First-principles data

crystal  symmetry  theory  remark  result
Ge7C  Cm  HSE06 hybrid DFT  -  conventional cell volume 318.1 Å³; number of atoms in the cell 16
Fe2GaSb  P21  DFT (PBE)  -  volume of the conventional unit cell (8 atoms) 117.2 Å³; volume per atom 14.65 Å³
FeCl2 (ferrous chloride)  R-3m  rev-vdW-DF2  -  volume of the unit cell (hexagonal axes) 183.6 Å³; number of atoms in the cell 9
hcp Hf  P63/mmc  PET-OMat-S (machine-learned potential)  -  cell volume V 44.80 Å³; number of atoms in the cell 2
In3PAs2  I-4m2  r2SCAN meta-GGA  -  unit cell volume (12 atoms) 330.6 Å³; volume per atom 27.55 Å³
Ta2O5  Pmmn  MACE-MPA-0 (machine-learned potential)  doubtful  unit cell volume (14 atoms) 198.8 Å³; volume per atom 14.20 Å³
Th2HfNbSb2  Immm  r2SCAN meta-GGA  -  volume of the unit cell (12 atoms) 312.5 Å³
Al15ZrW8O48  P1  HSE06 hybrid DFT  -  unit cell volume 678.2 Å³; number of formula units Z 1
Ti5NbC3  C2/m  r2SCAN meta-GGA  -  unit cell volume 479.9 Å³; number of formula units Z 4
PtB2 (platinum diboride)  Pmmn  r2SCAN meta-GGA  -  cell volume 59.87 Å³; number of formula units Z 2
Co2OS  P3m1  MACE-MPA-0 (machine-learned potential)  doubtful: it relaxed to a cell whose proportions differ from the given one's by over 8%  unit cell volume (4 atoms) 59.54 Å³
CeMgRu2B8  Amm2  r2SCAN meta-GGA  -  conventional cell volume 239.8 Å³; number of atoms in the cell 24
ScRhCuMg  F-43m  DFT (PBEsol)  -  unit cell volume 249.5 Å³; number of atoms in the cell 16
KPt4As2  Amm2  r2SCAN meta-GGA  -  unit cell volume 313.7 Å³; number of atoms in the cell 14
VNi5  F-43m  HSE06 hybrid DFT  -  cell volume V 263.6 Å³; number of formula units Z 4; volume per atom 10.99 Å³
Ba8ZnGe2  C2/m  r2SCAN meta-GGA  -  volume of the unit cell 949.5 Å³; number of atoms in the cell 22; volume per atom 43.16 Å³